Calculated properties

When Lu2Mn3NiGa4 (space group C222) is calculated with r²SCAN (remark: not the ground state), the net moment per formula unit is 10.94 μB.
We ran PBEsol on Ni2ZnGe (space group Fm-3m) and found that its net moment per formula unit is 0.00 μB.
We ran r²SCAN on Ca2SiO4 (space group Fddd) and found that its net moment per formula unit is 0.00 μB.
When Ag2Ni5O12 (space group P-1) is calculated with r²SCAN, the net moment per formula unit is 2.00 μB.
We ran r²SCAN on ScMnCu4 (space group F-43m) and found that its net moment per formula unit is 4.46 μB.
We ran r²SCAN on CdSbO2F (space group Pnma) and found that its net moment per formula unit is 0.00 μB.
When rock-salt MnN (space group Fm-3m) is calculated with r²SCAN, the net moment per formula unit is 0.00 μB.
We ran r²SCAN+rVV10 on Cu2ZrBr6 (space group R-3) and found that its net moment per formula unit is 0.00 μB.
We ran HSE06 on PdFe2Cu2Ni2 (space group P-1) (remark: another spin order may be lower) and found that its net moment per formula unit is 8.32 μB.
We ran r²SCAN on Fe2Rh (space group Cmcm) and found that its net moment per formula unit is 7.04 μB.
We ran r²SCANh on Mg7Zn16BiAs16 (space group C2/m) and found that its net moment per formula unit is 0.00 μB.
When Cs2Fe4Sb3P (space group Amm2) is calculated with AM05 (remark: another spin order may be lower), the net moment per formula unit is 3.11 μB.